Calculated properties

The (101̄1) surface of Rh₃Te₈ (R3̄) was studied in RPA, on RPBE's structures, where its adsorption energy of OH in the RPA equals 0.60 eV, its adsorption energy of O in the RPA equals 1.80 eV and its adsorption energy of O less that of OH in the RPA equals 1.20 eV.